When H<sub>4</sub>MnO<sub>2</sub>BrCl (Cm, No. 8) is calculated with revTPSS (remark: not the ground state), the net moment per formula unit is 5.00 μB.
When Mn<sub>2</sub>S<sub>3</sub>O<sub>8</sub> (C2/c, No. 15) is calculated with r2SCAN meta-GGA, the net magnetic moment is 0.00 μB/formula unit.
When Cu<sub>2</sub>InAlSe<sub>2</sub>S<sub>2</sub> (P1, No. 1) is calculated with HSEsol, the magnetic moment is 0.00 μB/formula unit.
We ran r2SCAN meta-GGA on Ta<sub>3</sub>Nb<sub>2</sub>Fe<sub>2</sub> (I4/mmm, No. 139) and found that its total magnetic moment is 0.00 μB per formula unit.
We ran r2SCAN meta-GGA on NaInTe2 (R-3m) and found that its total spin moment is 0.00 μB per formula unit.
We ran BEEF-vdW on LaMnTiGe<sub>2</sub> (I-4m2, No. 119) (remark: doubtful; other calculations of this phase find no net moment) and found that its magnetic moment per formula unit is 1.66 μB.
When YBaCuFeO5 (P4mm) is calculated with DFT-LDA (remark: other calculations of this phase find no net moment), the total magnetic moment is 4.47 μB per formula unit.
When Ag5V12O32 (Cm) is calculated with r²SCAN+U, the net magnetic moment per formula unit is 1.00 μB.
When Y<sub>2</sub>TiTe<sub>4</sub> (C2/m, No. 12) is calculated with r²SCAN+rVV10, the magnetic moment per formula unit is 0.00 μB.
When Sc6As5Se (P-6m2) is calculated with r2SCAN meta-GGA, the magnetic moment is 0.00 μB/formula unit.
When FeN (P4<sub>2</sub>/mmc, No. 131) is calculated with r2SCAN meta-GGA, the total spin moment is 0.00 μB/formula unit.
We ran DFT (PBE) on Y<sub>3</sub>Sc<sub>2</sub>Si<sub>3</sub> (P6<sub>3</sub>/mcm, No. 193) and found that its magnetic moment is 0.00 μB/formula unit.
When CdH (F-43m, No. 216) is calculated with r2SCAN meta-GGA, the total spin moment per formula unit is 0.00 μB.
When Co<sub>2</sub>Ni (Cmcm, No. 63) is calculated with r2SCAN meta-GGA, the net magnetic moment per formula unit is 4.30 μB.
When TlPt<sub>2</sub>S<sub>3</sub> (R-3m, No. 166) is calculated with r²SCAN+rVV10, the net magnetic moment is 0.00 μB per formula unit.
When MnAu2In (Pmmm) is calculated with PBEsol+SOC, the net magnetic moment is 0.00 μB per formula unit.
We ran r2SCAN meta-GGA on MgZnMo<sub>2</sub>N<sub>4</sub> (R3m, No. 160) and found that its total spin moment is 0.00 μB per formula unit.
We ran r2SCAN meta-GGA on KCaLaF<sub>6</sub> (Cmcm, No. 63) and found that its magnetic moment per formula unit is 0.00 μB.
When Hf<sub>4</sub>Ta<sub>2</sub>GaC<sub>5</sub> (P6<sub>3</sub>/mmc, No. 194) is calculated with r2SCAN meta-GGA, the net moment is 0.00 μB/formula unit.
When SrAl2S4 (I422) is calculated with r2SCAN meta-GGA, the net moment is 0.00 μB per formula unit.
When Rb<sub>2</sub>Mg<sub>2</sub>S<sub>3</sub> (C2/m, No. 12) is calculated with r2SCAN meta-GGA, the total spin moment is 0.00 μB/formula unit.
We ran r²SCAN+rVV10 on Cd<sub>3</sub>PI<sub>3</sub> (Pm, No. 6) and found that its total magnetic moment is 0.00 μB/formula unit.
We ran PBEsol+SOC on Ca<sub>2</sub>Cr<sub>3</sub>O<sub>8</sub> (C2/m, No. 12) (remark: another spin order may be lower) and found that its magnetic moment is 6.00 μB/formula unit.
We ran r2SCAN meta-GGA on TiNb<sub>4</sub>S<sub>4</sub> (C2/m, No. 12) and found that its total spin moment per formula unit is 0.00 μB.